crystal; symmetry; method; result
BaTaO3; #221; r²SCAN; "conventional cell volume 69.17 Å³; number of atoms in the cell 5"
Zr3S2SeTe3; #146; rVV10; "cell volume V (hexagonal axes) 751.1 Å³; number of formula units Z 3; volume per atom 27.82 Å³"